Computed values

## LaCoSi₃ (space group I4mm, no. 107)
r2SCAN results
lowest Grüneisen coefficient of Brillouin-zone-centre vibrations with frequencies exceeding 50 cm⁻¹: 1.42
−∂ln ω/∂ln V of the highest-frequency phonon at Γ: 1.60
pressure coefficient of the highest zone-center phonon frequency: 4.70 cm⁻¹ per GPa
ω_max(Γ) without LO-TO splitting: 350 1/cm
Raman pressure coefficient ∂ω/∂p (highest-frequency Raman line): 4.70 cm⁻¹ per GPa
B (hydrostatic compression): 119 GPa